Computed values

Crystal; Space group; Case; Functional; Result
C9H11NOS; P-1; -; r²SCAN+rVV10; ΔHf -0.08 eV per atom
BaGe4LuN7; P6_3mc; -; r²SCAN shifted to the HSE06 gap; "ordinary refractive index at 589 nm 2.33; refractive index n in the crystallographic c direction at λ = 589 nm 2.36"
Ba4N4Ti; P-1; carbon atom occupying a nitrogen lattice site (C_N), 2i site, fractional coordinates 0.08, 0.64, 0.14, in equilibrium with the competing phases the host would decompose into; r²SCAN with HSE06 band edges; "defect formation energy of the +1 charge state for EF at the valence band edge 3.98 eV; defect formation energy of the 0 charge state for EF at the valence band edge 4.54 eV; defect formation energy of the -1 charge state for EF at the valence band edge 5.52 eV"
MgV2I6; C2/m; -; r²SCAN+U+rVV10 shifted to the HSE06 gap; "refractive index n (λ → ∞) 2.09; ε_inf 4.37; optical constant n at 589 nm 2.16; zero-frequency electronic birefringence Δn(0) 0.064; birefringence value (Δn) at λ = 589 nm 0.076; Vd 23"